DFT results

compound & symmetry & theory & result \\
\hline
Ag3Lu2Ba & P4/mmm & r²SCAN+SOC & cell volume V (Z = 1) 151.2 Å³; volume per atom 25.19 Å³ \\
CdSe & R3m & PET-OMAD-S+D3(BJ) (machine-learned potential) & cell volume V (hexagonal axes) 654.1 Å³; number of atoms in the cell 24; volume per atom 27.25 Å³ \\